Computed values

We ran r2SCAN+U with independent particles and HSE06's gap on Ni3TeO6 in R-3 (gap: HSE06, wavelength: 589, thickness: 500) and found that its spread of the onset of absorption between polarisations is 0.05 eV, its absorption coefficient at 589 nm is 0.00 per μm, its limiting solar efficiency of a film 500 nm thick is 0.1 %, its electronic permittivity by independent particles is 4.07 and its Abbe number is 28.6.

We ran r2SCAN with independent particles and G0W0's gap on AlCs3O3 in P2_1/c, No. 14 (gap: G0W0, wavelength: 589, thickness: 500) and found that its spread of the onset of absorption between polarisations is 0.34 eV, its absorption coefficient at 589 nm is 0.00 per μm, its electronic permittivity by independent particles is 2.95 and its Abbe number is 43.7.

When Tc4O11F6 in P-1 (gap: G0W0, wavelength: 589, thickness: 500) is calculated with r2SCAN+rVV10 with independent particles and G0W0's gap, the spread of the onset of absorption between polarisations is 0.19 eV, the absorption coefficient at 589 nm is 0.00 per μm, the limiting solar efficiency of a film 500 nm thick is 0.4 %, the electronic permittivity by independent particles is 4.83 and the Abbe number is 15.9.